Simulation summary

[PBEsol] YAgSe2 in P2_12_12_1: volume of the conventional unit cell (16 atoms) = 379.5 Å³, volume per atom = 23.72 Å³
[r2SCAN] LiZnAcF6 in P312: volume of the conventional unit cell = 125.4 Å³, number of formula units Z = 1, volume per atom = 13.93 Å³
[HSE06] MgLaMn2Al in I-4m2 (remark: doubtful: it relaxed to a cell whose proportions differ from the given one's by over 8%): volume of the conventional unit cell = 240.2 Å³, number of formula units Z = 2
[HSE06] CaCd3O4 in Cmmm: volume of the conventional unit cell (Z = 2) = 210.8 Å³
[r2SCAN+rVV10] Li3Zr2TiRh3Sn2Ge in P4/nmm: volume of the conventional unit cell (24 atoms) = 385.9 Å³
[LDA] Sc2Se2Te in R3m: volume of the conventional unit cell (hexagonal axes) = 355.3 Å³, number of atoms in the cell = 15, volume per atom = 23.69 Å³
[r2SCAN] CuF in Fm-3m: volume of the conventional unit cell (Z = 4) = 90.80 Å³
[optB86b-vdW] Bi2S2Te in C2/m: volume of the conventional unit cell = 287.8 Å³, number of formula units Z = 2
[r2SCAN] MoSiC2 in P6_3mc: volume of the conventional unit cell = 82.64 Å³, number of atoms in the cell = 8
[PBE+U] NiFeF5 in C2/c: volume of the conventional unit cell (Z = 4) = 362.0 Å³
[r2SCAN+rVV10] CsScTe2 in R-3m: volume of the conventional unit cell (hexagonal axes) = 425.3 Å³, number of formula units Z = 3
[PW91] B2 RuAl in Pm-3m: volume of the conventional unit cell = 27.10 Å³, number of atoms in the cell = 2
[PET-OMat-S (machine-learned potential)] CdPbHg6Se8 in Pm: volume of the conventional unit cell = 509.8 Å³, number of atoms in the cell = 16, volume per atom = 31.86 Å³
[r2SCAN+rVV10] calcium sodium phosphate in P3m1: volume of the conventional unit cell = 177.7 Å³, number of formula units Z = 2, volume per atom = 12.69 Å³
[PET-OMAD-S (machine-learned potential)] GaAlN2 in P4/mmm: volume of the conventional unit cell (4 atoms) = 35.51 Å³
[r2SCAN] BaCa2Pd2 in C2/m: volume of the conventional unit cell = 310.0 Å³, number of formula units Z = 2, volume per atom = 31.00 Å³
[MACE-MPA-0 (machine-learned potential)] Bi2AsS2 in C2/m: volume of the conventional unit cell = 537.2 Å³, number of formula units Z = 4
[PET-MAD-S 1.6 (machine-learned potential)] Cd2STe in R-3m: volume of the conventional unit cell (hexagonal axes) = 288.1 Å³, number of formula units Z = 3, volume per atom = 24.01 Å³
[PBEsol] RbAlSbH in R3m: volume of the conventional unit cell (hexagonal axes) = 321.9 Å³, number of formula units Z = 3
[r2SCAN] BaIr2Al2 in P4/nmm: volume of the conventional unit cell = 206.4 Å³, number of formula units Z = 2
[r2SCAN+rVV10] As4S4 in C2/c: volume of the conventional unit cell (32 atoms) = 801.9 Å³
[PBEsol] rock-salt zinc(II) oxide: volume of the conventional unit cell (Z = 4) = 77.71 Å³
[HSE06] NiZrO3 in R-3: volume of the conventional unit cell (hexagonal axes) = 341.5 Å³, number of atoms in the cell = 30
[r2SCAN+D4] C12N8S2 in Pnnm: volume of the conventional unit cell (Z = 2) = 627.0 Å³, volume per atom = 14.25 Å³
[HISS] ZrTiZn10 in C2/m: volume of the conventional unit cell = 370.0 Å³, number of formula units Z = 2
[r2SCAN] Ti3Si2 in P4/mbm: volume of the conventional unit cell = 151.5 Å³, number of atoms in the cell = 10
[PBEsol] Ir2RhCu in P4mm: volume of the conventional unit cell (4 atoms) = 53.26 Å³
[PBE] K2LiScCl6 in Fm-3m: volume of the conventional unit cell = 1035 Å³, number of formula units Z = 4
[PBE] CaSnSe2 in R-3m: volume of the conventional unit cell (hexagonal axes, 12 atoms) = 331.3 Å³
[r2SCAN] bismuth oxytelluride in I4/mmm: volume of the conventional unit cell = 203.8 Å³, number of formula units Z = 2
[r2SCAN] Na2Mg2Zr4Ru3 in I4/mmm: volume of the conventional unit cell = 476.3 Å³, number of formula units Z = 2, volume per atom = 21.65 Å³
[PET-MAD-S 1.6 (machine-learned potential)] In2Al2As3P in R3m: volume of the conventional unit cell (hexagonal axes) = 598.8 Å³, number of formula units Z = 3